First-principles data

r2SCAN+rVV10 predicts that rhombohedral Ca6P3N [R-3] has a lattice vibrational entropy at 50 K of 21 J/(mol K), a lattice vibrational entropy at 100 K of 79 J/(mol K), a lattice vibrational entropy at 200 K of 195 J/(mol K), a lattice vibrational entropy at 298 K of 281 J/(mol K), a lattice vibrational entropy at 600 K of 446 J/(mol K) and a lattice vibrational entropy at 1000 K of 572 J/(mol K).
r2SCAN gives tetragonal BiGaNi2Zr2 [I-42d] a lattice vibrational entropy at 50 K of 15.0 J/(mol K), a lattice vibrational entropy at 100 K of 59.4 J/(mol K), a lattice vibrational entropy at 200 K of 139.2 J/(mol K), a lattice vibrational entropy at 298 K of 193.8 J/(mol K), a lattice vibrational entropy at 600 K of 294.6 J/(mol K) and a lattice vibrational entropy at 1000 K of 370.8 J/(mol K).
r2SCAN predicts that tetragonal distrontium iridium tetroxide (Sr2IrO4) [I41/acd] has a lattice vibrational entropy at 50 K of 16.8 J/(mol K), a lattice vibrational entropy at 100 K of 53.9 J/(mol K), a lattice vibrational entropy at 200 K of 124.6 J/(mol K), a lattice vibrational entropy at 298 K of 178.5 J/(mol K), a lattice vibrational entropy at 600 K of 289.1 J/(mol K) and a lattice vibrational entropy at 1000 K of 375.2 J/(mol K).
r2SCAN+rVV10 gives monoclinic Ga2InSb3 [Cc] a lattice vibrational entropy at 50 K of 39.6 J/(mol K), a lattice vibrational entropy at 100 K of 97.2 J/(mol K), a lattice vibrational entropy at 200 K of 183.0 J/(mol K), a lattice vibrational entropy at 298 K of 238.8 J/(mol K), a lattice vibrational entropy at 600 K of 340.8 J/(mol K) and a lattice vibrational entropy at 1000 K of 417.0 J/(mol K).